compound & space group & functional & result \\
\hline
NiRh$_4$Bi$_5$ & No. 65 & r²SCAN+rVV10 & volume of the unit cell 1256 Å³; number of formula units Z 6 \\
CsAgH$_2$ & No. 166 & PET-OMat-S (machine-learned potential) & unit-cell volume (hexagonal axes, 12 atoms) 214.4 Å³ \\
LaAg(IO3)4 & Cc & r²SCAN+rVV10 & unit cell volume (Z = 8) 2285 Å³ \\
K2Te & P63/mmc & MACE-MPA-0 (machine-learned potential) & unit-cell volume 228.5 Å³; number of formula units Z 2 \\
Ba3In2P4 & C2/c & r²SCAN+rVV10 & volume of the unit cell (36 atoms) 1077 Å³ \\
CuMg$_6$CoO$_8$ & No. 123 & r²SCAN+U & cell volume V 149.6 Å³; number of atoms in the cell 16 \\
Ti2Ni2SnSb & R3m & r2SCAN meta-GGA & unit cell volume (hexagonal axes, Z = 3) 308.9 Å³; volume per atom 17.16 Å³ \\
SrAg2Sn3 & P6/mmm & PET-OMat-S (machine-learned potential) & unit cell volume (Z = 1) 163.1 Å³; volume per atom 27.18 Å³ \\
SnTe$_2$ (tin ditelluride) & No. 205 & DFT (PBEsol) & unit cell volume (Z = 4) 417.3 Å³ \\
hexagonal yttrium disilicide & - & SCAN & volume of the conventional unit cell 56.94 Å³; number of formula units Z 1 \\
LaYO$_3$ (lanthanum yttrium oxide) & No. 156 & MACE-MPA-0 (machine-learned potential) & cell volume V (5 atoms) 76.42 Å³ \\
CdZnSeS & P3m1 & r2SCAN meta-GGA & cell volume 95.84 Å³; number of formula units Z 1 \\
Ca$_5$Ga$_2$P$_6$ & No. 55 & r2SCAN meta-GGA & cell volume V (26 atoms) 569.9 Å³ \\
δ-titanium nitride & - & optB88-vdW & cell volume V 76.81 Å³; number of formula units Z 4 \\
CaUF$_6$ & No. 51 & r2SCAN meta-GGA & cell volume V 198.2 Å³; number of atoms in the cell 16 \\
YbAs$_2$ & No. 63 & r2SCAN meta-GGA & unit-cell volume 252.4 Å³; number of formula units Z 4; volume per atom 21.03 Å³ \\
Ca$_4$WO$_7$ & No. 4 & HSE06 hybrid DFT & unit cell volume (Z = 2) 323.0 Å³ \\
Ca$_2$PtGaO$_6$ & No. 148 & r2SCAN meta-GGA & unit cell volume (hexagonal axes) 338.3 Å³; number of atoms in the cell 30; volume per atom 11.28 Å³ \\
Ta$_2$V$_3$N$_5$ & No. 187 & HSE06 hybrid DFT & volume of the conventional unit cell (Z = 1) 93.20 Å³ \\
Co$_2$CrAl & No. 225 & r2SCAN meta-GGA & volume of the unit cell 181.9 Å³; number of atoms in the cell 16 \\
Sn$_3$Ge$_2$Si & No. 8 & DFT (PBEsol) & cell volume V 334.4 Å³; number of formula units Z 2 \\
BaBr$_2$ (barium bromide) & No. 57 & r²SCAN+rVV10 & volume of the unit cell 435.7 Å³; number of atoms in the cell 12 \\
InSbSe$_3$ & No. 62 & HSE06+D3 & unit-cell volume (20 atoms) 510.8 Å³; volume per atom 25.54 Å³ \\
AuInSn2 & P4mm & r²SCAN-L & conventional cell volume (Z = 1) 97.84 Å³ \\